First-principles data

| Compound | Symmetry | Method | Conventional cell volume (hexagonal axes) [Å³] | Number of atoms in the cell |
|---|---|---|---|---|
| rhombohedral Ag₃AuSe₂ | R32, no. 155 | r²SCAN | 401.4 | 18 |